AlAs (110) [F-43m] on LaGaO3 (100) [Pnma] by r²SCAN+rVV10 → W_sep 1.94 J/m², shortest interatomic distance across the interface 1.82 Å, interface dipole potential step ΔV 1.90 eV